Simulation summary

InSiTe [R-3m], vacant Si site (VSi), at the allowed chemical potentials that minimize its formation energy by r²SCAN+rVV10 with HSE06 band edges (remark: further charges may be stable) → formation energy with the Fermi level at midgap 1.02 eV
C₁₈H₁₀Cl₂CuN₄ [P-1] by r²SCAN+rVV10 → average net Bader charge per Cu atom 1.04 e, average net Bader charge per C atom 0.24 e, average net Bader charge per N atom -1.29 e, average net Bader charge per H atom 0.10 e, average net Bader charge per Cl atom -0.64 e
DyS₂ (dysprosium disulfide) [P4/nmm] by r²SCAN → volume-normalised absorption cross-section of a small spherical particle in water over 400–700 nm 31 μm²/μm³, volume-normalised absorption cross-section of a small spherical particle in water over 700–1350 nm 2.5 μm²/μm³
CrTa2O6 [P42/mnm] by HSE → theoretical min. direct gap 1.23 eV, theoretical electronic band gap Eg with SOC included 1.03 eV
Al₈Ni₃ [C2/m], substitutional Au on the Ni site (AuNi) (next to 12 Al), substituted fraction x = 1/9 by r²SCAN+rVV10 → DOS near EF (about ±0.4 eV) 0.451 states/eV per atom
Dy₂S₄Zn [Pnma], substitutional Ni on the Zn site (NiZn) by HSE (remark: 4f levels left out) → trap level Et − Ev (+1/0) 0.13 eV, trap depth Ec − Et (+1/0) 3.19 eV, trap level Et − Ev (0/-1) 2.12 eV, trap depth Ec − Et (0/-1) 1.20 eV
BaMgZn₂ [R3m] by HISS → theoretical E_gap 0.00 eV
C₇Cr₃Mo₃N₅W₆ [P1] by r²SCAN → longest W–neighbour distance in the first coordination sphere 2.253 Å